We ran hybrid DFT (HSE06) on Si vacancy in AgAlSiSe4 (I-4) (remark: further charges may be stable) and found that its charge-state transition level (+2/+1) referenced to the VBM is 0.76 eV, its charge-state transition level (+2/+1) under the CBM is 2.18 eV, its charge-state transition level (+1/0) referenced to the VBM is 0.78 eV, its charge-state transition level (+1/0) under the CBM is 2.15 eV, its charge-state transition level (0/-1) referenced to the VBM is 1.48 eV and its charge-state transition level (0/-1) under the CBM is 1.46 eV.

We ran r2SCAN+rVV10 with HSE06 band edges on the tellurium self-interstitial in copper aluminum ditelluride (CuAlTe$_{2}$) (I$\bar{4}$2d) and found that its charge-state transition level (+1/0) referenced to the VBM is 0.08 eV, its charge-state transition level (+1/0) under the CBM is 2.18 eV, its charge-state transition level (0/-1) referenced to the VBM is 1.49 eV, its charge-state transition level (0/-1) under the CBM is 0.77 eV, its charge-state transition level (-1/-2) referenced to the VBM is 1.86 eV and its charge-state transition level (-1/-2) under the CBM is 0.40 eV.